Calculated properties

Calculations on Zr2TiAs2 (P4/mbm) with DFT-r2SCAN yield an ε_2 at 0.5 eV excluding the intraband (Drude) term of 78, an ε_2 at 0.75 eV excluding the intraband (Drude) term of 59, an ε_2 at 1 eV excluding the intraband (Drude) term of 39, an ε_2 at 1.25 eV excluding the intraband (Drude) term of 27, an ε_2 at 1.5 eV excluding the intraband (Drude) term of 18 and an ε_2 at 2 eV excluding the intraband (Drude) term of 15.
With r2SCAN+rVV10, we obtain for Na3Tb2ScTe6 (C2/m) (remark: 4f levels left out) a convex hull distance ΔE_hull of 6 meV per atom, a density ρ of 5.47 g/cc and a SOC-corrected formation energy of -1.500 eV per atom.